Simulation summary

| Crystal | Space group | Method | Exfoliation energy E_exf with the layer frozen at its bulk geometry [meV/Å^2] | Centre-to-centre layer separation in the crystal [angstrom] | Shortest distance between atoms in adjacent layers [angstrom] |
|---|---|---|---|---|---|
| InAlS₃ | P2₁/m | r²SCAN+rVV10 | 18.3 | 9.38 | 3.57 |